Calculated properties

monoclinic Rb₂La₂PaSe₆ (rubidium lanthanum protactinium selenide) [C2/m] / r2SCAN+rVV10 / distance to the next valence band of its spin 1.78 eV / distance to the valence top of the other spin 1.81 eV